Q: What does r2SCAN+rVV10 give for orthorhombic Rb$_4$K$_3$O$_2$I$_3$ in Immm, orthorhombic?
A: The calculated lowest direct energy gap with spin–orbit effects is 1.26 eV.

Q: What does DFT (PBEsol) give for tetragonal GaAl$_4$As$_2$Sb$_3$(100) in I-4m2, tetragonal (6.3 Å slab)?
A: The E$_{surf}$ is 0.7 J/m2.

Task: estimate the DFT (PBEsol) result for rhombohedral Fe$_6$Co in R-3m, rhombohedral (pressurized to 1.5 GPa).
Answer: magnetization M 2.2 Bohr magnetons per atom

Task: estimate the DFT (r2SCAN) result for an electron trapped by its own lattice distortion in monoclinic Na$_5$Hf$_2$F$_{13}$ in C2/m, monoclinic.
Answer: polaron self-trapping energy 1.27 eV, depth of the level below the bottom of the conduction band 2.96 eV, lattice distortion energy 1.69 eV and hopping barrier 0.42 eV

Task: estimate the MACE-MPA-0 (machine-learned potential) result for Ba5Au2O8 in I4/mmm.
Answer: softest optical mode frequency at q = 0 (negative if unstable) 39.30 cm-1

Q: What does DFT (r2SCAN) give for tetragonal Sc$_2$MnIr$_3$Si$_4$ in P-4m2, tetragonal?
A: The Ir–Si nearest-neighbor distance is 2.35 Å, the Mn–Si nearest-neighbor distance is 2.43 Å and the Sc–Si nearest-neighbor distance is 2.94 Å.

Task: estimate the DFT (r2SCAN) result for orthorhombic SrGd$_2$O$_4$ in Pnma, orthorhombic.
Answer: Sr a-axis RMS displacement at 298 K 0.086 Å, root-mean-square displacement of strontium atoms along b at 298 K 0.083 Å, √⟨u_c²⟩ of Sr at 298 K 0.083 Å, Gd a-axis RMS displacement at 298 K 0.072 Å, root-mean-square displacement of gadolinium atoms along b at 298 K 0.062 Å and √⟨u_c²⟩ of Gd at 298 K 0.068 Å

Q: What does r2SCAN shifted to the HSE06 gap give for monoclinic BaCeCrN$_4$ in P2$_1$/m, monoclinic?
A: The refractive index n for 589 nm light polarised almost normal to the a–b plane is 2.77, the real part of the refractive index for E ∥ b at 589 nm is 3.22 and the refractive index at 589 nm in a direction 5° from the a axis is 3.40.

Task: estimate the DFT (r2SCAN) result for monoclinic Nd$_2$CuSnO$_6$ in P2$_1$/m, monoclinic (remark: 4f moments left out).
Answer: largest atomic magnetic moment 0.54 μ_B, saturation magnetization 0.00 T and FM stabilisation energy against the most favourable competing order -108 meV per magnetic atom

Q: What does DFT (r2SCAN) give for Fr2USe4 in I4/mmm?
A: The non-SOC r2SCAN band gap is 0.43 eV.

Task: estimate the DFT (r2SCAN) result for Hf3Ti in P63/mmc.
Answer: shear modulus G 58.4 GPa, elastic modulus 149 GPa, Poisson's coefficient ν 0.28, ρ$_{calc}$ 11.5 g cm⁻³, bulk modulus B 111 GPa and universal anisotropy index A^U 0.01

Q: What does PET-OMat-S (machine-learned potential) give for Sb-site Bi (site 2 of 4) in monoclinic CdAl$_4$Sb$_4$S in Cm, monoclinic (1 out of 12)?
A: The ΔE$_{sub}$ is 0.5 eV.